Computed values

Task: estimate the PET-MAD-S 1.6 (machine-learned potential) result for CsK2At3 (P-3m1).
Answer: unit cell volume 325.3 Å³, number of formula units Z 1 and volume per atom 54.22 Å³